Within DFT (PBE), HfSi4V (space group Amm2) is found to have a unit cell volume of 177.4 Å³ and a number of atoms in the cell of 12. Within PET-OMat-S (machine-learned potential), AlC3Ti5V (space group R3m) is found to have a unit cell volume (hexagonal axes, 30 atoms) of 390.7 Å³. Within r²SCAN+rVV10, Sc3ZrP4 (space group Pm-3m) is found to have a unit cell volume of 148.2 Å³ and a number of atoms in the cell of 8. Sn(PO4)(OH)·H2O (space group P21/c) was studied in DFT (r2SCAN), where its conventional cell volume (44 atoms) equals 473.9 Å³ and its volume per atom equals 10.77 Å³. Ba2O9SrTi3 (space group P4mm) was studied in rigid-ion Morse (force field) (remark: doubtful), where its unit cell volume (15 atoms) equals 188.6 Å³. Within DFT (r2SCAN), 6H-B phase of Ba3NiO9Sb2 is found to have a unit cell volume (Z = 2) of 417.6 Å³. Within MACE-MPA-0 (machine-learned potential), Hf2TaGe6 (space group C222) is found to have a unit-cell volume of 309.1 Å³ and a number of formula units Z of 2. Within HSE06+D3, MoSeS (molybdenum sulfoselenide) (space group P-6m2) is found to have a volume of the unit cell of 116.7 Å³ and a number of atoms in the cell of 6.